{"compound": "CH10AlFN2O6P2", "space_group": "Cmcm", "method": "r2SCAN with spin–orbit coupling", "valence-band spin splitting Δv [meV]": 0.00, "valence-band spin-splitting coefficient α [eV Å]": 0.00, "spin-splitting energy ΔE (CB) [meV]": 0.00, "linear spin-splitting coefficient of the conduction band [eV Å]": 0.00}
{"compound": "FeGaHfIr", "space_group": "F-43m", "system": "Co-on-Ir substitution (Co_Ir), 1 out of 8", "method": "r2SCAN", "length of lattice vector a [Å]": 6.127, "mean dopant–neighbour distance over the 8 closest atoms [Å]": 2.605, "ΔV/V (per-atom volumes) [%]": -1.074}